Computed values

1. La2Cu3Zn5 (space group P-4m2): DFT (r2SCAN) ⟨q_Bader⟩(La) 1.51 e, ⟨q_Bader⟩(Cu) -0.46 e, ⟨q_Bader⟩(Zn) -0.33 e
2. CuSi metallic glass (atomic ratio Cu:Si = 61:39): DFT (r2SCAN) (remark: a learned potential made the glass; some cells are partly ordered) harmonic heat capacity at 500 K 0.485 J/g·K, harmonic heat capacity at 600 K 0.490 J/g·K